Computed values

BaAg2Pa2O7 (space group Immm) | r2SCAN shifted to the HSE06 gap | index of refraction along a at a wavelength of 589 nm: 2.10 | refractive index along the b axis at 589 nm: 2.15 | real part of the refractive index for E ∥ c at 589 nm: 2.18
BiBa₄AsO (space group I4mm) | r2SCAN+rVV10 shifted to the HSE06 gap | index of refraction at 589 nm for light polarized perpendicular to the c-axis: 3.33 | real part of the refractive index for E ∥ c at 589 nm: 3.73
AuGaSe2 (space group I-42m) | r2SCAN+rVV10 shifted to the HSE06 gap | index of refraction at 589 nm for light polarized perpendicular to the c-axis: 3.01 | real part of the refractive index for E ∥ c at 589 nm: 2.94
Na₄LuC₃O₉F (space group Cc) | r2SCAN shifted to the HSE06 gap | n (λ = 589 nm, E at 8° to c): 1.50 | refractive index along the b axis at 589 nm: 1.61 | principal refractive index at 589 nm (axis close to the bc-plane normal): 1.62